{"formula": "tetragonal LiRbSb2Sn", "sg": "I-4m2, #119", "xc": "r2SCAN+rVV10", "DOS(E_F) [per eV per atom]": 0.017}